formula & case & functional & remark & effective electron–electron correlation energy U (charge state 0) [eV] \\
\hline
glassy Ti$_{33.33}$O$_{66.67}$ (at.%) & $\mathrm{Br_{i}}$ defect, site average & DFT-HSE06 & this method failed its lab check; a learned potential made the glass & -1.31 \\